With DFT (PBEsol), we obtain for rhombohedral ordered Ga0.625Al0.375As (space group R3m, rhombohedral) a conventional cell volume (hexagonal axes, 48 atoms) of 1091 Å³. With DFT (PBE), we obtain for tetragonal KFe2As2 (space group I4/mmm, tetragonal) a conventional cell volume of 198.9 Å³ and a number of formula units Z of 2. With DFT (PBEsol), we obtain for CaNbB4 (space group P6/mmm) a conventional cell volume of 61.52 Å³ and a number of formula units Z of 1. With DFT (r2SCAN), we obtain for tetragonal Sr2PtAgN (space group P4/mmm, tetragonal) a conventional cell volume of 112.8 Å³, a number of formula units Z of 1 and a volume per atom of 22.55 Å³. Calculations on monoclinic YbAg3P2S8 (space group C2/c, monoclinic) with DFT (r2SCAN) yield a conventional cell volume of 1241 Å³ and a number of atoms in the cell of 56. With PET-OMat-S (machine-learned potential), we obtain for rhombohedral PbZn6Te7 (space group R3m, rhombohedral) a conventional cell volume (hexagonal axes, Z = 3) of 1330 Å³. Calculations on hexagonal AlZr3N2 (space group P6_3/mmc, hexagonal) with DFT (r2SCAN) yield a conventional cell volume (Z = 2) of 178.7 Å³. Calculations on trigonal Zr2GaGeN (space group P3m1, trigonal) with DFT (r2SCAN) yield a conventional cell volume of 80.60 Å³, a number of formula units Z of 1 and a volume per atom of 16.12 Å³. Calculations on KPt2Te3 (space group R-3m) with r2SCAN+rVV10 yield a conventional cell volume (hexagonal axes) of 1056 Å³ and a number of formula units Z of 6. With r2SCAN+rVV10, we obtain for orthorhombic MnAuInTe3 (space group Pnma, orthorhombic) a conventional cell volume of 648.2 Å³ and a number of formula units Z of 4. Calculations on K2CaCl4 (space group I4/mmm) with PET-MAD-S 1.6+D3(BJ) (machine-learned potential) yield a conventional cell volume of 438.4 Å³ and a number of formula units Z of 2. Calculations on orthorhombic Cs2Na2TiTe4 (space group C222, orthorhombic) with PET-MAD-S 1.6 (machine-learned potential) yield a conventional cell volume (Z = 2) of 765.1 Å³. Calculations on hexagonal Tm3TiBi5 (space group P6_3/mcm, hexagonal) with r2SCAN+rVV10 yield a conventional cell volume of 470.9 Å³ and a number of formula units Z of 2. Calculations on Zr4Ta9C11 (space group P-3m1) with DFT (r2SCAN) yield a conventional cell volume (24 atoms) of 297.4 Å³. With DFT (r2SCAN), we obtain for hexagonal RbY2Sc2Hf2B10O2 (space group P-6m2, hexagonal) a conventional cell volume (Z = 1) of 219.8 Å³. Calculations on rhombohedral TiNbCo4 (space group R-3m, rhombohedral) with DFT (PBEsol) yield a conventional cell volume (hexagonal axes) of 429.8 Å³, a number of formula units Z of 6 and a volume per atom of 11.94 Å³.